Simulation summary

formula, symmetry, functional, unit cell volume [Å³], number of atoms in the cell, volume per atom [Å³]
Pb3MgSe4, P4/mmm, r2SCAN+SOC, 220.2, 8, 27.52